DFT results

Q: What does r2SCAN meta-GGA give for HfLaB4 (No. 191)?
A: The CIE L* is 76, the a* is -3, the CIELAB yellow-blue coordinate b* is 2 and the C* value in CIELAB color space is 4.

Task: estimate the r2SCAN meta-GGA result for Zn4SrBa (No. 44).
Answer: CIE L* 82, a* -1, CIELAB yellow-blue coordinate b* -1 and C* value in CIELAB color space 1

Task: estimate the r2SCAN meta-GGA result for Ga4Ir2La3 (No. 12).
Answer: CIE L* 76, a* 2, CIELAB yellow-blue coordinate b* 2 and C* value in CIELAB color space 3

Task: estimate the r2SCAN meta-GGA result for Ti6O2N (No. 58).
Answer: CIE L* 76, a* 0.00, CIELAB yellow-blue coordinate b* 3 and C* value in CIELAB color space 3

Task: estimate the r2SCAN meta-GGA result for Ag5Sb4 (No. 139).
Answer: CIE L* 83, a* 3, CIELAB yellow-blue coordinate b* 0.00 and C* value in CIELAB color space 3

Q: What does r2SCAN meta-GGA give for Rh4IrZn (Pmmm)?
A: The CIE L* is 91, the a* is 0.00, the CIELAB yellow-blue coordinate b* is 4 and the C* value in CIELAB color space is 4.

Task: estimate the r²SCAN+rVV10 result for AgPd3Ba2Sb4 (No. 115).
Answer: CIE L* 67, a* 18, CIELAB yellow-blue coordinate b* 7 and C* value in CIELAB color space 20

Task: estimate the r2SCAN meta-GGA result for Rh3La4 (No. 220).
Answer: CIE L* 79, a* -1, CIELAB yellow-blue coordinate b* 1 and C* value in CIELAB color space 1

Task: estimate the r2SCAN meta-GGA result for Zn2LaCa (No. 225).
Answer: CIE L* 83, a* -4, CIELAB yellow-blue coordinate b* -2 and C* value in CIELAB color space 5

Q: What does r2SCAN meta-GGA give for Nb10Ge6S (No. 162)?
A: The CIE L* is 78, the a* is 3, the CIELAB yellow-blue coordinate b* is 5 and the C* value in CIELAB color space is 6.

Task: estimate the r2SCAN meta-GGA result for PtIrRuTi (No. 47).
Answer: CIE L* 84, a* -1, CIELAB yellow-blue coordinate b* -2 and C* value in CIELAB color space 2

Q: What does r2SCAN meta-GGA give for Sn3In2ZnAu4 (No. 156)?
A: The CIE L* is 90, the a* is 0.00, the CIELAB yellow-blue coordinate b* is 1 and the C* value in CIELAB color space is 1.

Q: What does r2SCAN meta-GGA give for Hf4N (No. 221)?
A: The CIE L* is 75, the a* is 5, the CIELAB yellow-blue coordinate b* is 3 and the C* value in CIELAB color space is 6.

Task: estimate the r2SCAN meta-GGA result for Ga2ZnAgY (No. 119).
Answer: CIE L* 75, a* 1, CIELAB yellow-blue coordinate b* 3 and C* value in CIELAB color space 3

Q: What does r2SCAN meta-GGA give for Ti3InB (Pm-3m)?
A: The CIE L* is 80, the a* is -5, the CIELAB yellow-blue coordinate b* is 3 and the C* value in CIELAB color space is 5.

Task: estimate the r2SCAN meta-GGA result for Ni2Ag3O4 (No. 194).
Answer: CIE L* 64, a* 5, CIELAB yellow-blue coordinate b* -4 and C* value in CIELAB color space 6

Task: estimate the r2SCAN meta-GGA result for La4PtAl (P21/m).
Answer: CIE L* 84, a* -2, CIELAB yellow-blue coordinate b* 6 and C* value in CIELAB color space 7

Task: estimate the r2SCAN meta-GGA result for Ni2Y3Ge3 (No. 63).
Answer: CIE L* 73, a* -1, CIELAB yellow-blue coordinate b* 3 and C* value in CIELAB color space 3

Task: estimate the r2SCAN meta-GGA result for Au2AgBa2 (No. 127).
Answer: CIE L* 78, a* -2, CIELAB yellow-blue coordinate b* 15 and C* value in CIELAB color space 15

Q: What does r²SCAN+rVV10 give for La2CaN (No. 166)?
A: The CIE L* is 72, the a* is 3, the CIELAB yellow-blue coordinate b* is 27 and the C* value in CIELAB color space is 27.

Q: What does r²SCAN+rVV10 give for SnLa4As2Se (No. 10)?
A: The CIE L* is 63, the a* is -1, the CIELAB yellow-blue coordinate b* is 0.00 and the C* value in CIELAB color space is 1.

Q: What does r2SCAN meta-GGA give for Cu2YSr (No. 38)?
A: The CIE L* is 81, the a* is 3, the CIELAB yellow-blue coordinate b* is 12 and the C* value in CIELAB color space is 13.

Task: estimate the r2SCAN meta-GGA result for RuThH3 (No. 63).
Answer: CIE L* 70, a* 0.00, CIELAB yellow-blue coordinate b* -2 and C* value in CIELAB color space 2

Q: What does r2SCAN meta-GGA give for Ga6AgLa (No. 123)?
A: The CIE L* is 81, the a* is 1, the CIELAB yellow-blue coordinate b* is -4 and the C* value in CIELAB color space is 4.